Simulation summary

- rhombohedral Mg9La2Ca (space group R-3m): DFT-r2SCAN elastic stiffness constant C11 56.1 GPa, elastic stiffness constant C12 24.9 GPa, elastic stiffness constant C13 20.9 GPa, elastic stiffness constant C33 69.5 GPa, elastic stiffness constant C44 20.5 GPa, elastic stiffness constant C14 0.7 GPa
- trigonal Al3Au2 (space group P-3m1): PET-MAD-S 1.6 (machine-learned potential) lowest zone-center optical phonon frequency (negative if imaginary) 45.28 cm⁻¹